First-principles data

HISS run on As1 O6 Sb1 Sn1 (space group P312) finished: atomic volume = 13 Å3/atom